Computed values

Formula	Symmetry	Functional	Magnetic moment [μB/atom]
NaNiTc2O8	C2/m	r2SCAN+U	0.08
Y4MnOS6	No. 186	r²SCAN	0.00
BaPdF5	No. 15	r²SCAN	0.00
Na2Cu(SeO4)2	P-1	r2SCAN+U	0.08